Simulation summary

- bilayer with ZrSSe on top of HfS$_2$: r2SCAN+rVV10 with HSE06 band edges (remark: this method failed a lab check: barrier for holes) band offset VBM(bottom layer) − VBM(top layer) -0.553 eV